Computed values

## ZrSnP2O8 in No. 12
DFT (r2SCAN) results
Vzz at the P nucleus: -3.06 ×10²¹ V/m²
EFG asymmetry parameter η at the P site: 0.01

## ZnBi2O4 in No. 135
DFT (r2SCAN) results
Vzz at the Bi nucleus: -63.8 ×10²¹ V/m²
EFG asymmetry parameter η at the Bi site: 0.02
size of the Bi NMR quadrupolar coupling CQ: 651 MHz
position of the highest-frequency peak in the bismuth NQR spectrum: 109 MHz
Vzz at the Zn nucleus: -1.55 ×10²¹ V/m²
EFG asymmetry parameter η at the Zn site: 0.71

## Sc6Si2SbSe3 in C2/m
DFT (r2SCAN) results
Vzz at the Si nucleus: -0.44 ×10²¹ V/m²
EFG asymmetry parameter η at the Si site: 0.03
Vzz at the Sb nucleus: -1.13 ×10²¹ V/m²
EFG asymmetry parameter η at the Sb site: 0.32
size of the Sb NMR quadrupolar coupling CQ: 14.8 MHz
position of the highest-frequency peak in the antimony NQR spectrum: 4.35 MHz

## ZnCoIrO6 in P-31c
r2SCAN+U results
Vzz at the O nucleus: -5.73 ×10²¹ V/m²
EFG asymmetry parameter η at the O site: 0.39
size of the O NMR quadrupolar coupling CQ: 3.55 MHz
position of the highest-frequency peak in the oxygen NQR spectrum: 1.03 MHz

## Sr2LaZn2As4 in C2/m
r2SCAN+rVV10 results
Vzz at the Sr nucleus: 1.50 ×10²¹ V/m²
EFG asymmetry parameter η at the Sr site: 0.70
size of the Sr NMR quadrupolar coupling CQ: 11.0 MHz
position of the highest-frequency peak in the strontium NQR spectrum: 1.76 MHz
Vzz at the La nucleus: -1.67 ×10²¹ V/m²
EFG asymmetry parameter η at the La site: 0.06

## Zn7Mg2Ca3 in No. 166
DFT (r2SCAN) results
Vzz at the Mg nucleus: -0.49 ×10²¹ V/m²
EFG asymmetry parameter η at the Mg site: 0.00
size of the Mg NMR quadrupolar coupling CQ: 2.33 MHz
position of the highest-frequency peak in the magnesium NQR spectrum: 0.700 MHz

## Ra4Au in Pm-3m
DFT (r2SCAN) results
Vzz at the Au nucleus: 0.00 ×10²¹ V/m²

## Au3AgCa2 in No. 8
DFT (r2SCAN) results
Vzz at the Ag nucleus: 6.80 ×10²¹ V/m²
EFG asymmetry parameter η at the Ag site: 0.39

## PbIr4S8 in C2
DFT (r2SCAN) results
Vzz at the Pb nucleus: 12.4 ×10²¹ V/m²
EFG asymmetry parameter η at the Pb site: 0.87

## CuSnAsS4 in Imma
DFT (r2SCAN) results
Vzz at the As nucleus: -1.84 ×10²¹ V/m²
EFG asymmetry parameter η at the As site: 0.54
size of the As NMR quadrupolar coupling CQ: 13.8 MHz
position of the highest-frequency peak in the arsenic NQR spectrum: 7.24 MHz

## Cu2Zr in No. 139
DFT (r2SCAN) results
Vzz at the Zr nucleus: 4.81 ×10²¹ V/m²
EFG asymmetry parameter η at the Zr site: 0.00
size of the Zr NMR quadrupolar coupling CQ: 20.5 MHz
position of the highest-frequency peak in the zirconium NQR spectrum: 6.14 MHz
Vzz at the Cu nucleus: 3.41 ×10²¹ V/m²
EFG asymmetry parameter η at the Cu site: 0.00

## K2Li2PaSe4 in C2/m
r2SCAN+rVV10 results
Vzz at the K nucleus: -0.51 ×10²¹ V/m²
EFG asymmetry parameter η at the K site: 0.24
size of the K NMR quadrupolar coupling CQ: 0.746 MHz
position of the highest-frequency peak in the potassium NQR spectrum: 0.376 MHz
Vzz at the Li nucleus: -0.033 ×10²¹ V/m²
EFG asymmetry parameter η at the Li site: 0.86